DFT results

At the DFT-r2SCAN level, Cr2AlB (space group P63/mmc) (+1.6% uniaxial strain along [11-20]) shows a density of states within about 0.2 eV of the Fermi level of 0.774 states/eV per atom, an energy relative to the unstrained cell of 2.087 meV/atom and a uniaxial stress, positive in tension of 3.932 GPa.
According to DFT-r2SCAN, Y2HfIr3 (space group P4/mmm) has a density of states within about 0.2 eV of the Fermi level of 0.381 states/eV per atom.